r2SCAN+D3(BJ) run on monoclinic N in No. 4 finished: unit-cell volume = 77.70 Å³, number of atoms in the cell = 4
PET-OMat-S (machine-learned potential) run on trigonal CdS₂Zn in No. 156 finished: unit cell volume = 92.43 Å³, number of formula units Z = 1
DFT-PBEsol run on monoclinic BrCs₆H₄I in No. 12 finished: cell volume V (24 atoms) = 891.6 Å³
rev-vdW-DF2 run on trigonal FeNiS in No. 164 finished: cell volume V (6 atoms) = 75.83 Å³, volume per atom = 12.64 Å³
DFT (r2SCAN) run on AuAlGa in F-43m finished: unit-cell volume = 219.0 Å³, number of formula units Z = 4, volume per atom = 18.25 Å³
hybrid DFT (HSE06) run on chalcopyrite-type P₂SiZn finished: unit cell volume = 305.4 Å³, number of atoms in the cell = 16
DFT-PBEsol run on tetragonal ordered Zr₀.₅Hf₀.₅N in No. 123 finished: unit cell volume = 46.31 Å³, number of atoms in the cell = 4
DFT-PBE run on orthorhombic As₂BGa in No. 31 finished: unit-cell volume (Z = 2) = 147.5 Å³, volume per atom = 18.43 Å³